{"compound": "a-B18.9Si11Zn5.3P2.6O62.2", "method": "r2SCAN+rVV10", "remark": "a learned potential made the glass", "harmonic heat capacity (100 K) [J/(g K)]": 0.292, "harmonic heat capacity (150 K) [J/(g K)]": 0.427, "harmonic heat capacity (200 K) [J/(g K)]": 0.544, "harmonic heat capacity (250 K) [J/(g K)]": 0.645, "harmonic heat capacity (300 K) [J/(g K)]": 0.732, "harmonic heat capacity (400 K) [J/(g K)]": 0.871}
{"compound": "a-Ga28.6Ge9.5O61.9", "method": "r2SCAN+rVV10", "remark": "a learned potential made the glass", "harmonic heat capacity (500 K) [J/(g K)]": 0.594, "harmonic heat capacity (600 K) [J/(g K)]": 0.617}
{"compound": "a-Si23B8Zn5.5O63.5", "method": "r2SCAN+rVV10", "remark": "a learned potential made the glass", "harmonic heat capacity (500 K) [J/(g K)]": 0.920, "harmonic heat capacity (600 K) [J/(g K)]": 0.982}
{"compound": "a-Bi13.9Al7.5W3.6Te10.7O64.3", "method": "r2SCAN+rVV10", "remark": "a learned potential made the glass", "harmonic heat capacity (500 K) [J/(g K)]": 0.362, "harmonic heat capacity (600 K) [J/(g K)]": 0.374}
{"compound": "amorphous Hf51Si24Y19La6 oxide", "method": "r2SCAN+rVV10", "remark": "a learned potential made the glass", "harmonic heat capacity (100 K) [J/(g K)]": 0.143, "harmonic heat capacity (150 K) [J/(g K)]": 0.213, "harmonic heat capacity (200 K) [J/(g K)]": 0.268, "harmonic heat capacity (250 K) [J/(g K)]": 0.309, "harmonic heat capacity (300 K) [J/(g K)]": 0.341, "harmonic heat capacity (400 K) [J/(g K)]": 0.383}
{"compound": "a-Al16.1Si12.7Y8.6O62.5", "method": "r2SCAN+rVV10", "remark": "a learned potential made the glass", "harmonic heat capacity (100 K) [J/(g K)]": 0.226, "harmonic heat capacity (150 K) [J/(g K)]": 0.361, "harmonic heat capacity (200 K) [J/(g K)]": 0.474, "harmonic heat capacity (250 K) [J/(g K)]": 0.566, "harmonic heat capacity (300 K) [J/(g K)]": 0.639, "harmonic heat capacity (400 K) [J/(g K)]": 0.743}
{"compound": "a-Si20.4Mg16.3Li4.1O59.2", "method": "r2SCAN+rVV10", "remark": "a learned potential made the glass", "harmonic heat capacity (500 K) [J/(g K)]": 1.05, "harmonic heat capacity (600 K) [J/(g K)]": 1.11}
{"compound": "amorphous As15Ge7Se78", "method": "r2SCAN+rVV10", "remark": "a learned potential made the glass", "harmonic heat capacity (100 K) [J/(g K)]": 0.225, "harmonic heat capacity (150 K) [J/(g K)]": 0.266, "harmonic heat capacity (200 K) [J/(g K)]": 0.287, "harmonic heat capacity (250 K) [J/(g K)]": 0.298, "harmonic heat capacity (300 K) [J/(g K)]": 0.304, "harmonic heat capacity (400 K) [J/(g K)]": 0.311}
{"compound": "a-SiC4.529N0.353 (2.705 g/cc)", "method": "r2SCAN+rVV10", "remark": "a learned potential made the glass; the alloy has partly unmixed", "harmonic heat capacity (500 K) [J/(g K)]": 1.13, "harmonic heat capacity (600 K) [J/(g K)]": 1.25}
{"compound": "amorphous Ge22Se78", "method": "r2SCAN+rVV10", "remark": "a learned potential made the glass", "harmonic heat capacity (500 K) [J/(g K)]": 0.315, "harmonic heat capacity (600 K) [J/(g K)]": 0.317}
{"compound": "amorphous Zr66Si34", "method": "r²SCAN", "remark": "a learned potential made the glass", "harmonic heat capacity (500 K) [J/(g K)]": 0.346, "harmonic heat capacity (600 K) [J/(g K)]": 0.350}
{"compound": "a-Si22.9Al9.7La6.2O44.7N16.5", "method": "r2SCAN+rVV10", "remark": "a learned potential made the glass", "harmonic heat capacity (500 K) [J/(g K)]": 0.746, "harmonic heat capacity (600 K) [J/(g K)]": 0.790}
{"compound": "amorphous Pb45Nb27Hf20Bi8 oxide", "method": "r2SCAN+rVV10", "remark": "a learned potential made the glass", "harmonic heat capacity (100 K) [J/(g K)]": 0.141, "harmonic heat capacity (150 K) [J/(g K)]": 0.190, "harmonic heat capacity (200 K) [J/(g K)]": 0.226, "harmonic heat capacity (250 K) [J/(g K)]": 0.252, "harmonic heat capacity (300 K) [J/(g K)]": 0.271, "harmonic heat capacity (400 K) [J/(g K)]": 0.294}
{"compound": "amorphous Ta68Al16Zr16 oxide", "method": "r2SCAN+rVV10", "remark": "a learned potential made the glass", "harmonic heat capacity (500 K) [J/(g K)]": 0.399, "harmonic heat capacity (600 K) [J/(g K)]": 0.414}